- GaCl2I [C2/m], at 4.5 GPa: LDA lowest q = 0 optical phonon frequency ν$_{opt}$ (minus sign if imaginary) -33.65 1/cm
- In$_2$Sc$_4$CN [#164]: AM05 theoretical band-gap energy 0.00 eV
- TaTe$_2$Br$_6$ [#2]: r²SCAN+rVV10 electron density-of-states effective mass 3.4 m_0, effective density of states in the conduction band at 300 K 1.6e+20 cm^-3, E$_{CB2}$ − E$_{CB1}$ 0.69 eV, m$_h$* 2.4 m_0, hole density-of-states effective mass 2.2 m_0, effective DOS N$_v$ (T = 300 K) 8.1e+19 cm^-3
- CdCu$_7$ [#225], +0.75% strain applied along the [001] axis: r²SCAN theoretical density 9.180 g/cm³, average nearest-neighbour interatomic distance 2.603 Å, minimum distance from Cd to its nearest neighbors 2.603 Å, longest Cd bond length in the first coordination shell 2.617 Å, mean ε$_{trans}$ -0.290 %